Simulation summary

## phi-AgIn2 (I4/mcm)
DFT-PBE results
volume of the unit cell (12 atoms): 280.7 Å³

## Rb2PoCl6 (I4/m)
DFT-r2SCAN results
volume of the conventional unit cell (Z = 2): 565.5 Å³

## Li2VP2 (P-3m1)
DFT-r2SCAN results
unit-cell volume: 73.95 Å³
number of formula units Z: 1
volume per atom: 14.79 Å³

## Cu6Te3S (R3c)
r²SCAN+rVV10 results
volume of the unit cell (hexagonal axes): 1113 Å³
number of formula units Z: 6

## TiWO5 (Pmn2_1)
DFT-PBE results
volume of the conventional unit cell (Z = 2): 189.7 Å³

## Ga4TeSe2S (Cm)
MACE-MPA-0+D3(BJ) (machine-learned potential) results
unit cell volume: 398.6 Å³
number of formula units Z: 2

## NbSiC2 (P3m1)
DFT-r2SCAN results
unit cell volume (8 atoms): 97.98 Å³
volume per atom: 12.25 Å³

## Zr3SiO8 (I-42m)
DFT-r2SCAN results
unit-cell volume: 257.8 Å³
number of formula units Z: 2

## BeMnF6 (C2)
DFT-r2SCAN results
conventional cell volume: 392.6 Å³
number of formula units Z: 4

## SrCr2Nb2O9 (Cmc21)
PBE+U results
unit cell volume: 753.2 Å³
number of atoms in the cell: 56

## Hf2Pt3Pd (P4mm)
DFT-PBEsol results
volume of the conventional unit cell: 100.6 Å³
number of atoms in the cell: 6

## LaBi3S6 (P2_1/m)
r²SCAN+rVV10 results
unit cell volume: 493.6 Å³
number of formula units Z: 2

## Na2MnI4 (I-42m)
DFT-r2SCAN results
volume of the unit cell: 644.3 Å³
number of formula units Z: 2

## trisodium hexafluoroaluminate (P2_1/c)
PBE+D3 results
cell volume V: 237.4 Å³
number of atoms in the cell: 20

## HfNb3P2 (I4mm)
PET-OMAD-S (machine-learned potential) results
unit cell volume: 192.9 Å³
number of atoms in the cell: 12

## Sn2CGe (P3m1)
optB86b-vdW results
unit cell volume (Z = 3): 260.1 Å³